DFT results

Within DFT (r2SCAN), KIr2F11 (space group I4/mcm, no. 140) is found to have a cohesive energy with spin-orbit coupling of 3.58 eV/atom.

Li6IrO6 (space group R-3, no. 148) was studied in DFT (r2SCAN), where its cohesive energy with spin-orbit coupling equals 4.30 eV/atom.

Within DFT (r2SCAN), K2HfTiO5 (space group Cmc21, no. 36) is found to have a cohesive energy with spin-orbit coupling of 5.93 eV/atom.

pyrite-type PtP2 (space group Pa-3) was studied in DFT (r2SCAN), where its cohesive energy with spin-orbit coupling equals 4.77 eV/atom.